Calculated properties

Calculations on Cs4Sb2O5 (space group Cm, #8) with r2SCAN+rVV10 yield a volume per atom of 26.4 Å3/atom.